{"formula": "NpS2Br2", "sg": "C2/m", "xc": "r2SCAN+rVV10", "E above hull [meV/atom]": 33, "atomisation energy per atom [eV/atom]": 4.19, "mass density [g/cm^3]": 5.21, "formation enthalpy with spin-orbit coupling [eV/atom]": -1.372}